First-principles data

r²SCAN+rVV10 run on CI3F (space group #62), at a pressure of 4.5 GPa finished: volume = 25 Å^3/atom
r2SCAN run on Pt-Ag-Bi compound Pt4AgBi (space group #216) finished: CIE L* = 83, CIELAB red-green coordinate a* = 1, b* = 6, chroma (C*ab) = 6
r²SCAN+rVV10 run on hafnium vanadium selenide (Hf3V2Se10) (space group #2), Bi substitutional on Se (site 4 of 5), sublattice concentration 1/20 finished: density of states within about 0.4 eV of the Fermi energy = 0.372 states/eV per atom, DOS spin polarization near EF = 61.94 %, total spin magnetic moment of the cell = 6.248 Bohr magnetons, maximum atom-resolved spin moment = 1.797 Bohr magnetons
r²SCAN+U run on plutonium vanadium oxide (Pu6VO12) (space group #2) finished: ρλ figure of merit along the worst transport axis = 398 ×10⁻¹⁶ Ω m², charge-current spin polarization Pj = 100 %
r2SCAN run on hafnium silicide (Hf3Si2) (space group #127), (110) face, top layer half a layer of Si, then Hf2Si2 finished: vacuum work function = 4.6 eV
r²SCAN+rVV10 run on C18H20CoN4O6 (space group P-1) finished: E_hull = 137 meV atom⁻¹, crystal binding energy relative to isolated atoms = 4.98 eV atom⁻¹, ρ = 1.71 g/cm3
MS2 run on Au3Cu2 (space group P-3m1) (remark: doubtful: it includes the strain energy of another functional's geometry) finished: E_form = 0.1 eV atom⁻¹
r²SCAN shifted to the HSE06 gap run on radium technetium hydride (RaTcH9) (space group #194) finished: direct absorption edge (α = 1 μm⁻¹) = 5.15 eV, calculated blueshift of the absorption onset from the bandgap = 0.35 eV, direct absorption edge (α = 10 μm⁻¹) = 5.61 eV, linear absorption coefficient (direct transitions, 589 nm) = 0.00 per μm, ideal solar cell efficiency for a 0.5 μm thick absorber with direct absorption only = 0.0 %
r2SCAN run on V-W-Fe compound V2WFe (space group #51) finished: width of the hyperbolic region = 0.00 eV, mean imaginary part of the interband dielectric function from 800 to 2500 nm = 49
r²SCAN with HSE06 band edges run on In3PO4 (space group #173), C substitutional on O, 2b site (1/3, 2/3, 0.19), under the growth conditions most favorable for the defect (remark: further charges may be stable) finished: defect formation enthalpy with the Fermi energy at midgap = 2.40 eV
r2SCAN run on Sr-Ag-In compound SrAgIn3 (space group #107) finished: ε″ (interband, 0.5 eV) = 22, ε″ (interband, 0.75 eV) = 20, ε″ (interband, 1 eV) = 20, ε″ (interband, 1.25 eV) = 22, ε″ (interband, 1.5 eV) = 33, ε″ (interband, 2 eV) = 17
r2SCAN run on Ba-Ir-Cu-Al compound BaIrCuAl5 (space group #44) finished: width of the hyperbolic region = 0.00 eV, mean imaginary part of the interband dielectric function from 800 to 2500 nm = 36
r²SCAN+U run on MnB2S4O16 (space group P21/c) finished: E_form = -1.8 eV atom⁻¹
r²SCAN+rVV10 run on cubic cadmium selenide (110)/monoclinic arsenic triselenide (010) finished: interfacial work of separation = 0.330 J/m2, closest atomic contact across the interface = 3.16 Å, interfacial dipole shift = 0.412 eV
r2SCAN run on Zr-Ni-Al compound Zr2NiAl (space group #2) finished: N(EF) = 0.72 per eV per atom
r²SCAN+rVV10 with HSE06 band edges run on ScSiTe3 (space group #162), vacancy on the Si sublattice, defect formation energy minimized over growth conditions (remark: further charges may be stable) finished: formation energy E_f of the defect with charge +2 for a Fermi level at the top of the valence band = 1.04 eV, formation energy E_f of the defect with charge +1 for a Fermi level at the top of the valence band = 1.29 eV, formation energy E_f of the defect with charge 0 for a Fermi level at the top of the valence band = 1.76 eV, formation energy E_f of the defect with charge -1 for a Fermi level at the top of the valence band = 2.46 eV, formation energy E_f of the defect with charge -2 for a Fermi level at the top of the valence band = 3.11 eV
HSE06 + spin-orbit coupling run on Ag2CdSnS4 (space group Pm), electrons finished: S at carrier concentration 1e+18 cm⁻³ and T = 900 K = -196 μV/K, S at carrier concentration 1e+19 cm⁻³ and T = 900 K = -221 μV/K, S at carrier concentration 1e+20 cm⁻³ and T = 900 K = -110 μV/K
TM run on Hf-Zr-Pd-Zn compound Hf2ZrPd3Zn6 (space group #44) finished: density of states within about 0.4 eV of the Fermi energy = 0.420 states/eV per atom
r²SCAN+rVV10 run on Rb5Li5CdMn4Se10 (space group Cm) finished: ρ = 4.18 g/cm3, E_compound − E_competing phases = 9 meV atom⁻¹, crystal binding energy relative to isolated atoms = 3.46 eV atom⁻¹
r2SCAN run on zinc-blende GaAs (space group F-43m), As on Ga's site next to Zn on Ga's site finished: transition level ε(+1/0) measured from the VBM = 0.47 eV, transition level ε(0/-1) measured from the VBM = 0.86 eV
r2SCAN run on AgPS2 (space group C2/c) finished: Vzz(P) = -11.0 ×10²¹ V/m², quadrupole asymmetry parameter for phosphorus = 0.25
HSE06 run on orthorhombic perovskite YLaO3, Cl substitutional on O, 8d: 0.19, 0.57, 0.69 (remark: further charges may be stable) finished: transition level ε(+1/0) measured from the VBM = 5.19 eV, transition level ε(+1/0) measured down from the CBM = 1.14 eV, transition level ε(0/-1) measured from the VBM = 5.50 eV, transition level ε(0/-1) measured down from the CBM = 0.84 eV
HSE06 run on Ga2AlPSb2 (space group P3m1) finished: lowest ω_opt(Γ) (< 0 if imaginary) = 47.96 1/cm
r²SCAN+DMFT at 600 K with U = 4.1 eV run on calcite-type VBO3, u: 4.1, double counting: following, bands: r2scan, kelvin: 600 finished: percentage of magnetic-ion-derived states at the poorer edge of the DMFT gap Eg, reported as 0 if Eg is zero or set by a wide band = 92 %
r2SCAN run on cubic In2O3(111) slab, top layer 3 O, then 3 O and 3 O finished: surface formation energy = 1.0 J/m2
HSE06 run on cadmium iodide (CdI2), sheet finished: ionization potential = 7.0 eV
r²SCAN+rVV10 run on lanthanum bismuth antimonide (La3BiSb2) (space group #71) finished: mean Bader charge on lanthanum atoms = 1.59 e, mean Bader charge on bismuth atoms = -1.53 e, mean Bader charge on antimony atoms = -1.62 e
PBEsol run on Mg-La-Ni-Al compound MgLaNiAl (space group #36), (110) face, thickness t = 7.9 Å finished: vacuum work function = 4.0 eV
r²SCAN+rVV10 with HSE06 band edges run on zirconium tin selenide (Zr3Sn2Se8) (space group #12), In substitutional on Sn (remark: further charges may be stable) finished: transition level ε(+1/-1) measured from the VBM = 0.43 eV, transition level ε(+1/-1) measured down from the CBM = 0.47 eV
r²SCAN with HSE06 band edges run on sodium copper zirconium sulfide (NaCuZrS3) (space group #63), Nb substitutional on Zr, defect formation energy minimized over growth conditions finished: defect formation enthalpy with the Fermi energy at midgap = 0.66 eV
r2SCAN run on Y3Sc (space group P-6m2) finished: mean imaginary part of the interband dielectric function from 800 to 2500 nm = 26
r²SCAN+rVV10 run on C16H18Cu3N2O18P4 (space group #2) finished: Vzz(N) = 1.76 ×10²¹ V/m², quadrupole asymmetry parameter for nitrogen = 0.55, magnitude of CQ(N) = 0.870 MHz, highest pure quadrupole resonance frequency of nitrogen = 0.773 MHz